Computed values

Task: estimate the r2SCAN+rVV10 result for 1L-MoSTe/1L-PtTeS (remark: unreliable, as it has next to no gap).
Answer: E_bind 18.9 meV/Å^2 and interlayer separation 3.51 Å

Task: estimate the r2SCAN+U result for monoclinic Cr₂GeSb₄O₁₃ (space group Cc).
Answer: theoretical density 6.05 g cm⁻³ and DOS(E_F) 0.141 per eV per atom

Task: estimate the r2SCAN+rVV10 result for PbCdSnBr6 (space group P42nm).
Answer: E_hull 66 meV atom⁻¹, cohesive energy 2.78 eV/atom, theoretical density 4.95 g cm⁻³ and DFT+SOC formation energy -0.876 eV/atom

Q: What does PBEsol give for MoRh3Al2 (space group P4/mmm)?
A: The min. optical phonon freq. at Γ (imag. as negative) is 116.5 1/cm.

Task: estimate the r²SCAN result for rhombohedral ordered Ga₀.₇₅Al₀.₂₅P₀.₅Sb₀.₅ (space group R3m) (-1.2% uniaxial strain along [11-20]).
Answer: min. optical phonon freq. at Γ (imag. as negative) 42.65 1/cm

Q: What does r2SCAN+rVV10 with dielectric-dependent hybrid r2SCAN band edges give for I-42d CdGeAs2(101) on I-42d CdSiAs2(101), fit 2 (remark: not checked against measurements)?
A: The valence band offset ΔE_v (positive if lower in the substrate) is 0.26 eV and the conduction band offset ΔE_c (positive if lower in the substrate) is -0.82 eV.

Q: What does r2SCAN+U give for orthorhombic Rh₂WO₆ (space group Pbcn)?
A: The formation energy is -1.5 eV/atom.

Q: What does r²SCAN give for tetragonal Y₂RuPd₃Si₄ (space group P-4m2) (remark: metallic, and in good metals electrons carry most of the heat)?
A: The K/G is 1.94, the speed of sound (longitudinal) is 6.02 km/s, the speed of sound (transverse waves) is 3.33 km/s, the average sound velocity is 3.71 km/s, the Debye temperature is 432 K and the theoretical minimum κ_L is 1.1 W/m·K.